Ca2Zn5Al (Cmcm, No. 63) | r²SCAN | E_form: -0.26 eV/atom
LiICl2 (P63/mmc) | r²SCAN+D3(BJ)-ATM | E_form: -1.20 eV/atom
Fe4Rh5Cu (P4/mmm, No. 123) | GGA-PBEsol | E_form: 0.03 eV/atom
Sr3(BO3)2 (R-3c, No. 167) | r²SCAN | E_form: -3.10 eV/atom
Zr2NiP1.5As0.5 (P63/mmc, No. 194), randomly mixed alloy | r²SCAN | E_form: -1.35 eV/atom
Lu3TaV7SiO24 (P1) | HSE | E_form: -2.81 eV/atom
LaCo2GeP (I4mm, No. 107) | r²SCAN | E_form: -0.77 eV/atom
MgH4O2BrCl (Cm, No. 8) | MACE-MPA-0 (machine-learned potential) (remark: doubtful) | E_form: -1.46 eV/atom